{"compound": "SiGe (Ge content 75%)/SiSn (Sn content 12.5%), coherently strained to (001)-oriented Si₀.₂₅Ge₀.₇₅", "method": "HSE06 + SOC", "conduction band offset ΔE_c (positive if lower in Si₀.₂₅Ge₀.₇₅) [eV]": -0.407, "calculated band gap of Si₀.₂₅Ge₀.₇₅ [eV]": 0.925}
{"compound": "tetragonal SnGe₃", "space_group": "I4̄2d", "method": "HSE", "remark": "doubtful", "calculated energy band gap [eV]": 0.27}